[r²SCAN+rVV10 shifted to the HSE06 gap] Bi2CaS4 (Cmcm): calculated energy difference ΔE (absorption onset minus band gap) = 0.19 eV, direct-transition absorption onset at α = 10 × 10⁴ cm⁻¹ = 2.51 eV, α_dir(589 nm) = 2.9 per μm, ideal PCE at 0.5 μm absorber thickness (direct transitions only) = 23.0 %
[BEEF-vdW] Al5Ga3Sb7As (R3m) (remark: doubtful: it includes the strain energy of another functional's geometry): E_f = -0.2 eV per atom